Ga4Sb3As (space group P-43m), (110) surface by r2SCAN (remark: on (110), nearest to Ga) -> DFT-r2SCAN reaction barrier for CH$_4$ dissociation starting from the free molecule and clean surface 1.083 eV, energy of the CH$_4$ dissociation transition state with the r2SCAN functional 1.08 eV